Computed values

zinc indium selenide in P-42m, No. 111 was studied in r²SCAN+rVV10, where its energy separation ΔE to the next valence band equals 0.00 eV.
Within r²SCAN+rVV10, Cs4Pb3Cl10 in I4/mmm, No. 139 is found to have an energy separation ΔE to the next valence band of 0.35 eV.
Cu2In2Se3S in C2, No. 5 was studied in DFT-r2SCAN, where its energy separation ΔE to the next valence band equals 0.00 eV.
Ga27As26N in F-43m was studied in DFT-r2SCAN, where its energy separation ΔE to the next valence band equals 0.00 eV.
FrAlSe2 in C2/c, No. 15 was studied in r²SCAN+rVV10, where its energy separation ΔE to the next valence band equals 0.42 eV.
Within r²SCAN+rVV10, Cs2Pd3S4 in P63/mmc, No. 194 is found to have an energy separation ΔE to the next valence band of 0.00 eV.
CsCu2ICl2 in P21/m, No. 11 was studied in r²SCAN+rVV10, where its energy separation ΔE to the next valence band equals 0.10 eV.
Within r²SCAN+rVV10, C6Br2F4 in P21/c, No. 14 is found to have an energy separation ΔE to the next valence band of 0.00 eV.
Within r²SCAN+rVV10, C6H9NO5S in P21 is found to have an energy separation ΔE to the next valence band of 0.03 eV.
BaAg2GeS4 in I222, No. 23 was studied in DFT-r2SCAN, where its energy separation ΔE to the next valence band equals 1.53 eV.
Rb2MgCdBi2 in P-4m2 was studied in r²SCAN+rVV10, where its energy separation ΔE to the next valence band equals 0.00 eV.
Within r²SCAN+rVV10, Tl2ZnSnSe4 in I-42m, No. 121 is found to have an energy separation ΔE to the next valence band of 0.87 eV.
Within r²SCAN+rVV10, C3H8NaO6P in P21/c is found to have an energy separation ΔE to the next valence band of 0.00 eV.
SrY2PtO5 in P4/mbm was studied in DFT-r2SCAN, where its energy separation ΔE to the next valence band equals 0.00 eV.
C5H11KO8S in P21 was studied in r²SCAN+rVV10, where its energy separation ΔE to the next valence band equals 0.00 eV.
Cs3HI2 in P-3m1, No. 164 was studied in r²SCAN+rVV10, where its energy separation ΔE to the next valence band equals 1.13 eV.
Within r²SCAN+rVV10, BaGeAs2 in I-42d, No. 122 is found to have an energy separation ΔE to the next valence band of 1.48 eV.
Within DFT-r2SCAN, Sr2NbN3 in C2/c is found to have an energy separation ΔE to the next valence band of 0.62 eV.
Cs2NaVSe4 in P21/m was studied in r²SCAN+rVV10, where its energy separation ΔE to the next valence band equals 0.02 eV.
CsCaIrCl6 in P312, No. 149 was studied in r²SCAN+rVV10, where its energy separation ΔE to the next valence band equals 0.00 eV.
Within DFT-r2SCAN, LiAlSnO4 in Imma, No. 74 is found to have an energy separation ΔE to the next valence band of 0.08 eV.
BaCaTe2 in P63/mmc, No. 194 was studied in r²SCAN+rVV10, where its energy separation ΔE to the next valence band equals 0.31 eV.
Within DFT-r2SCAN, (H3O)BePO4 in Pna21, No. 33 is found to have an energy separation ΔE to the next valence band of 0.00 eV.
Within DFT-r2SCAN, Ra3CdSi2O8 in P-3m1 is found to have an energy separation ΔE to the next valence band of 0.00 eV.
Al2BiAs in I-42d was studied in r²SCAN+rVV10, where its energy separation ΔE to the next valence band equals 0.04 eV.
Cs4Re6(CN)4S9 in P-1 was studied in r²SCAN+rVV10, where its energy separation ΔE to the next valence band equals 0.19 eV.
Within r²SCAN+rVV10, BaYCuTe2S in Cmcm, No. 63 is found to have an energy separation ΔE to the next valence band of 0.06 eV.
Within DFT-r2SCAN, Ag2TiTe3O12 in C2/m, No. 12 is found to have an energy separation ΔE to the next valence band of 0.03 eV.
Within DFT-r2SCAN, KPaGeO5 in C2/c, No. 15 is found to have an energy separation ΔE to the next valence band of 0.24 eV.
Within DFT-r2SCAN, BaSr2MgSi2O8 in P-3m1, No. 164 is found to have an energy separation ΔE to the next valence band of 0.13 eV.
Rb2ThI5Cl in I4mm, No. 107 was studied in r²SCAN+rVV10, where its energy separation ΔE to the next valence band equals 0.00 eV.
Within r²SCAN+rVV10, BaPbSe2 in Pmm2, No. 25 is found to have an energy separation ΔE to the next valence band of 0.63 eV.